Computed values

r2SCAN run on BiAg3S3 in R3c, rhombohedral finished: bulk modulus = 32 GPa
r2SCAN+SOC run on trirutile MgSb2O6, electrons in the conduction band finished: highest power factor over relaxation time (600 K) = 6.3 ×10¹⁰ W/(m K² s), highest power factor over relaxation time (900 K) = 11 ×10¹⁰ W/(m K² s)
r2SCAN run on CoSrSi2 in R-3m, rhombohedral finished: mean field temperature = 430 K, Curie Weiss temperature = 430 K
mBEEF run on CdSnS2 in P4/mmm, tetragonal finished: calculated band gap = 0.00 eV
r2SCANh run on sulvanite Cu3NbS4 in P-43m finished: formation energy = -0.76 eV/atom
r2SCAN+rVV10 run on C10H5F4MnO2 in P-1, triclinic finished: electrons per atom (filled shells, Mn 3d) = 5.8, band centre from the valence band top (filled shells, Mn 3d) = -1.70 eV, electrons per atom (filled shells, H 1s) = 0.7, band centre from the valence band top (filled shells, H 1s) = -6.61 eV, electrons per atom (filled shells, C 2p) = 2.5, band centre from the valence band top (filled shells, C 2p) = -5.27 eV
r2SCAN run on Ti5CuIn4 in P4/mmm finished: mean Bader charge (Ti) = 0.93 e, mean Bader charge (Cu) = -1.28 e, mean Bader charge (In) = -0.85 e
r2SCAN run on InCuSeS in Pmm2, orthorhombic, periodic 3/3 multilayer finished: shear modulus (Hill average) = 25.07 GPa, Young's modulus (Hill average) = 66.88 GPa, Poisson's ratio (Hill average) = 0.334, longitudinal speed of sound in a polycrystal = 4.372 km/s, transverse speed of sound in a polycrystal = 2.183 km/s, elastic Debye temperature = 257.0 K
r2SCAN run on GaBa3N3 in P6_3/m, hexagonal finished: shear modulus = 22.2 GPa, Young's modulus = 57.2 GPa, Poisson ratio = 0.29, density = 5.43 g/cm³, hydrostatic bulk modulus = 43.0 GPa, universal anisotropy index = 0.18
r2SCAN+rVV10 run on ZrRb2I4Br2 in I4/mmm, tetragonal finished: electrons per atom (filled shells, Rb 4p) = 6.0, band centre from the valence band top (filled shells, Rb 4p) = -10.21 eV, electrons per atom (filled shells, Zr 4d) = 2.6, electrons per atom (filled shells, I 5p) = 5.4, band centre from the valence band top (filled shells, I 5p) = -1.45 eV, electrons per atom (filled shells, Br 4p) = 5.4
r2SCAN run on Sc2MnCo2 in Immm finished: interband ε2 (3 eV) = 16, interband ε2 (5 eV) = 6.7
r2SCAN run on Rb2SnO6H6 in R-3, rhombohedral finished: electron mass (in the ab plane) = 0.44 m_e, electron mass (along c) = 0.42 m_e
r2SCAN run on HfNbP3O12 in R3c, rhombohedral finished: electron density of states mass = 7.5 m_e, effective density of conduction states at 300 K = 5.2e+20 per cm³, distance to the next conduction band = 0.00 eV, hole mass = 6.2 m_e, hole density of states mass = 14 m_e, effective density of valence states at 300 K = 1.4e+21 per cm³
r2SCAN+U+rVV10 run on WOCl3 in P4_2/mnm, tetragonal finished: field gradient Vzz (W) = -27.1 ×10²¹ V/m², field gradient's asymmetry (W) = 0.02, field gradient Vzz (O) = 2.16 ×10²¹ V/m², field gradient's asymmetry (O) = 0.35, quadrupole coupling size (O) = 1.34 MHz, highest NQR line (O) = 0.393 MHz
Boltzmann equation in PET-MAD, on a structure that the potential relaxed and DFT didn't run on AlGePN4 in P21/m, temperature: 300 finished: share of the lattice thermal conductivity that is tunnelling between modes at 300 K by the Boltzmann equation in a learned potential = 0.43 %, share of the heat-carrying phonons' scattering that is by four-phonon collisions at 300 K by the Boltzmann equation in a learned potential = 3.7 %, free path beyond which half of the heat is carried at 300 K by the Boltzmann equation in a learned potential = 118.2 nm, lattice thermal conductivity along a at 300 K by the Boltzmann equation in a learned potential = 41.31 W/(m K), lattice thermal conductivity along b at 300 K by the Boltzmann equation in a learned potential = 81.87 W/(m K), lattice thermal conductivity along c at 300 K by the Boltzmann equation in a learned potential = 28.15 W/(m K)
r2SCAN run on InCoTaLi in F-43m, cubic finished: formation energy = -0.08 eV/atom